At the r²SCAN level, the (10-14) surface of Sc2GeTe (space group R-3m) shows a vacuum work function of 4.19 eV.
At the r²SCAN level, a (112̄0)-oriented surface of hafnium cobalt phosphide Hf₂Co₁₂P₇ (space group P6̄) (CoP termination above P) shows a vacuum work function of 4.59 eV.
According to r²SCAN, a (011̄8)-oriented surface of Sc₄Pd₃In intermetallic (space group R3̄m) has a vacuum work function of 3.74 eV.
According to WC, a (001)-oriented surface of vanadium nickel germanide VNiGe (space group Pnma) (thickness t = 14.0 Å) has a vacuum work function of 4.50 eV.
According to r²SCAN, a (102)-oriented surface of niobium tungsten molybdenum boride NbWMo₂B₄ (space group Amm2) (W termination above 2 B) has a vacuum work function of 4.71 eV.
At the r²SCAN level, the (10-12) surface of TiP (space group P63/mmc) shows a vacuum work function of 3.35 eV.
According to r²SCAN, the (110) surface of BaInO3 (space group Pm-3m) has a vacuum work function of 5.81 eV.
At the r2SCAN-L level, the (100) surface of Ti2Al5 (space group C2/m) (5.7 Å film) shows a vacuum work function of 3.39 eV.
According to r²SCAN, a (100)-oriented surface of nickel bismuthide (space group Cmcm) (thickness t = 5.5 Å) has a vacuum work function of 4.17 eV.
At the r²SCAN level, a (111)-oriented surface of vanadium cobalt boride V₃Co₂₀B₆ (space group Fm3̄m) (3 Co termination above 3 Co and 3 B) shows a vacuum work function of 4.62 eV.
At the r²SCAN level, a (001)-oriented surface of La₂IrAgZn intermetallic (space group P2₁/m) (LaAgZn termination above Ir) shows a vacuum work function of 2.88 eV.
According to r²SCAN, a (110)-oriented surface of telluropalladinite (Pd₉Te₄) (3 Pd termination above Pd) has a vacuum work function of 4.75 eV.